DFT results

With r²SCAN with HSE06 band edges, we obtain for N_{O} in double perovskite Ba₂InTaO₆ (in the growth environment that most promotes this defect) a defect formation energy at mid-gap of 1.63 eV.
With r²SCAN+rVV10 with HSE06 band edges, we obtain for Vac_{Se} in chalcopyrite AgGaSe₂ (in the growth environment that most promotes this defect) a defect formation energy at mid-gap of 1.77 eV.
With r²SCAN with HSE06 band edges, we obtain for Caᵢ in CaGe₄O₉ (space group C2) (in the growth environment that most promotes this defect) (remark: further charges may be stable) a defect formation energy at mid-gap of -1.34 eV.
Calculations on Sm_{Ca} in CaInF₅ (space group C2/c) (in the growth environment that most promotes this defect) with r²SCAN with HSE06 band edges yield a defect formation energy at mid-gap of -1.19 eV.
Calculations on Si_{Al} in delafossite CuAlO₂ (space group R3̄m) (in the growth environment that most promotes this defect) with r²SCAN with HSE06 band edges yield a defect formation energy at mid-gap of 2.00 eV.
With r²SCAN with HSE06 band edges, we obtain for Nᵢ in wurtzite BN (in the growth environment that most promotes this defect) a defect formation energy at mid-gap of 9.62 eV.
With r²SCAN with HSE06 band edges, we obtain for Vac_{O} in Al₂Si₂O₇ (space group C2/m) (Wyckoff position 2c at (0, 0, 0.5), growth conditions giving the defect its lowest formation energy) (remark: further charges may be stable; The perfect crystal gains by a distortion that a defect or a carrier set off in another calculation, so it is probably unstable at 0 K, and these numbers are for the undistorted form; Its formation energy is below zero at every Fermi level, so either the crystal takes up this defect in bulk, or a competing phase that would limit it isn't listed) a defect formation energy at mid-gap of -0.78 eV.
With r²SCAN with HSE06 band edges, we obtain for In_{Cd} in Mg₂CdO₃ (space group P3̄m1) (in the growth environment that most promotes this defect) a defect formation energy at mid-gap of -0.54 eV.
Calculations on Al_{Zn} in MgHgZn₂Se₄ (space group I4̄2m) (in the growth environment that most promotes this defect) with r²SCAN+rVV10 with HSE06 band edges yield a defect formation energy at mid-gap of -0.05 eV.
With r²SCAN with HSE06 band edges, we obtain for Sr_{Cs} in Cs₄Mg₃H₁₀ (space group Cmce) (Wyckoff position 8f (0, 0.05, 0.36), chemical potentials set by the host's decomposition products) (remark: further charges may be stable) a defect formation energy at mid-gap of -0.08 eV.
Calculations on N_{S} in Ag₂SnSeS₂ (space group Cmc2₁) (in the growth environment that most promotes this defect) with r²SCAN+rVV10 with HSE06 band edges yield a defect formation energy at mid-gap of 3.57 eV.
With r²SCAN with HSE06 band edges, we obtain for Li_{Zn} in kesterite Cu₂ZnGeS₄ (space group I4̄) (in the growth environment that most promotes this defect) a defect formation energy at mid-gap of 0.05 eV.
With r²SCAN with HSE06 band edges, we obtain for Be_{Mg} in MgBeS₂ (space group I4̄2d) (in the growth environment that most promotes this defect) a defect formation energy at mid-gap of 0.30 eV.
With r²SCAN with HSE06 band edges, we obtain for Vac_{Se} in Ag₂BeGeSe₄ (space group I4̄) (in the growth environment that most promotes this defect) a defect formation energy at mid-gap of 1.58 eV.
With r²SCAN+rVV10 with HSE06 band edges, we obtain for Si_{B} in SnB₂O₃F₂ (space group P31m) (in the growth environment that most promotes this defect) (remark: further charges may be stable) a defect formation energy at mid-gap of 1.43 eV.
Calculations on Si_{Ga} in hexagonal InGaO₃ (space group P6₃/mmc) (in the growth environment that most promotes this defect) with r²SCAN with HSE06 band edges yield a defect formation energy at mid-gap of -0.64 eV.
With r²SCAN+rVV10 with HSE06 band edges, we obtain for O_{Se} in SbSe₂ (space group C2/m) (Wyckoff position 4i (0.35, 0, 0.4), at the chemical potential limit that most favours the defect) a defect formation energy at mid-gap of 0.73 eV.
Calculations on Er_{Bi} in AgBi₂Se₃Cl (space group P2₁/m) (2e (0.19, 0.25, 0.93), under optimal growth conditions for forming this defect) with r²SCAN+rVV10 with HSE06 band edges yield a defect formation energy at mid-gap of 0.87 eV.
With r²SCAN with HSE06 band edges, we obtain for Hᵢ in Li₄P₂S₆ (space group P3̄m1) (in the growth environment that most promotes this defect) (remark: further charges may be stable) a defect formation energy at mid-gap of 1.64 eV.
Calculations on N_{O} in BaAl(BO₃)F₂ (space group P6̄2c) (in the growth environment that most promotes this defect) with r²SCAN with HSE06 band edges yield a defect formation energy at mid-gap of 2.33 eV.
With r²SCAN with HSE06 band edges, we obtain for Vac_{Al} in grossite (CaAl₄O₇) (8f position, fractional coordinates 0.12, 0.44, 0.74, synthesis conditions most favouring the defect) a defect formation energy at mid-gap of 3.61 eV.
Calculations on Li_{Sr} in SrZr₄(AsO₄)₆ (space group R3̄) (in the growth environment that most promotes this defect) with r²SCAN with HSE06 band edges yield a defect formation energy at mid-gap of 0.21 eV.
Calculations on Sr on Ag's site in K5AgO2S (space group P4/mmm) (in the growth that favours it most) with r²SCAN+rVV10 with HSE06 band edges yield a defect formation energy at mid-gap of 1.56 eV.
With r²SCAN with HSE06 band edges, we obtain for As_{Ge} in ordered Ge₀.₁₈₇₅Si₀.₈₁₂₅ (space group P1) (under growth conditions most conducive to the defect, on the 1a site at (0.87, 0.55, 0.73)) (remark: further charges may be stable) a defect formation energy at mid-gap of 0.38 eV.
Calculations on Fe_{Cu} in Cu₂CdGeSeS₃ (space group Cm) (in the growth environment that most promotes this defect) with r²SCAN with HSE06 band edges (remark: further charges may be stable) yield a defect formation energy at mid-gap of 0.48 eV.
With r²SCAN+rVV10 with HSE06 band edges, we obtain for S_{Tl} in TlBiS₂ (space group R3̄m) (in the growth environment that most promotes this defect) (remark: further charges may be stable) a defect formation energy at mid-gap of 1.30 eV.
Calculations on Taᵢ in beta-TaON (in the growth environment that most promotes this defect) with r²SCAN with HSE06 band edges (remark: further charges may be stable) yield a defect formation energy at mid-gap of 2.79 eV.
Calculations on Vac_{Al} in defect chalcopyrite ZnAl₂Te₄ (2b site (0, 0, 0.5), under growth conditions most favorable to the defect) with r²SCAN+rVV10 with HSE06 band edges (remark: further charges may be stable) yield a defect formation energy at mid-gap of 1.45 eV.
Calculations on Li_{Cd} in Cd₂ZnTe₃ (space group Cc) (under growth conditions most conducive to the defect, on the 4a site at (0, 0.08, 0)) with r²SCAN+rVV10 with HSE06 band edges yield a defect formation energy at mid-gap of 0.08 eV.
With r²SCAN+rVV10 with HSE06 band edges, we obtain for Sr on Ca's site in SrCa3Te4 (space group Cmmm) (site 4f at 0.25 0.25 0.5, in the growth that favours it most) a defect formation energy at mid-gap of 0.03 eV.
With r²SCAN with HSE06 band edges, we obtain for N_{O} in rhombohedral BaTiO₃ (in the growth environment that most promotes this defect) a defect formation energy at mid-gap of 1.79 eV.
Calculations on Pr on Sr's site in Sr2GaAlSe5 (space group Cmc21) (site 4a at 0 0.12 0.38, in the growth that favours it most) with r²SCAN+rVV10 with HSE06 band edges yield a defect formation energy at mid-gap of -0.13 eV.